DFT results

Compound & Space group & Case & Method & Sommerfeld coefficient [mJ/(mol K²)] \\
\hline
CaNi2O5 & Pmmn & - & PBEsol+DMFT & 57.184 \\
Ta4IrRuAl6 & P-3m1 & - & PBEsol+DMFT & 14.77 \\
CrWPt2 & C2/m & - & PBEsol+DMFT & 36.084 \\
DyTi2InGa3 & Fmm2 & +5.4% shear strain between [001] and [010] & PBEsol+DMFT & 14.231 \\
W3MoN4 & Pmn21 & (010) facet, 11.4 Å film & PBEsol+DMFT & 8.328 \\
Pt4Pd3Al & Fmmm & - & PBEsol+DMFT & 22.968 \\
Ba2RhPdSn4 & Amm2 & at 6 GPa & PBEsol+DMFT & 8.104 \\
NbMoSeTe3 & P3m1 & -1.5% biaxial strain in the (0001) plane & PBEsol+DMFT & 11.010 \\
Sc5FeZn4 & P4/mmm & (110) facet, 6.8 Å film & PBEsol+DMFT & 27.84 \\
NiAu2In2 & P-3m1 & - & PBEsol+DMFT & 13.940 \\
Ni8Cu2Au & C2/m & - & PBEsol+DMFT & 168.5 \\
Zn3CoN & P4/mmm & - & PBEsol+DMFT & 8.985 \\
CoRh2SeS3 & R-3m & - & PBEsol+DMFT & 10.332 \\
Hf2VS6 & R-3 & 2D sheet, 2 layers & PBEsol+DMFT & 56.547 \\
TiIrRhCd & F-43m & - & PBEsol+DMFT & 1.456 \\
Pt4Ni5 & I4/mmm & - & PBEsol+DMFT & 78.165 \\
W2MoCrC4 & P-62m & - & PBEsol+DMFT & 4.304 \\
FeCo4 & R-3m & - & PBEsol+DMFT & 69.50 \\
TaMoSi & Pnma & - & PBEsol+DMFT & 5.805 \\
WPdNi2Ge2 & P4mm & - & PBEsol+DMFT & 10.494 \\
ZnFe2Se4 & C2/m & - & PBEsol+DMFT & 38.864 \\
CoCu2In4 & R-3m & - & PBEsol+DMFT & 20.111 \\
SmCuO3 & Pm-3m & - & PBEsol+DMFT & 3.215 \\
NbCo3 & Fmmm & - & PBEsol+DMFT & 33.244 \\
ZrRh2Ga & Fm-3m & - & PBEsol+DMFT & 10.652 \\
Sc2Fe2Al & Immm & - & PBEsol+DMFT & 33.170 \\
Fe4RuIrAl6 & I4/mmm & - & PBEsol+DMFT & 58.12 \\
HfV2N & P4/nmm & on the lattice of HfTa2N & PBEsol+DMFT & 31.820 \\
RhIn2 & Fm-3m & - & PBEsol+DMFT & 3.738 \\
Zr3VC3N & R3m & - & PBEsol+DMFT & 4.120 \\
Ti3TaTl2C2 & P3m1 & - & PBEsol+DMFT & 8.912 \\
Pt5In & - & (010) film, about 8 Å thick ({110} on the underlying cubic axes), with Pd for the outermost Pt & PBEsol+DMFT & 17.118 \\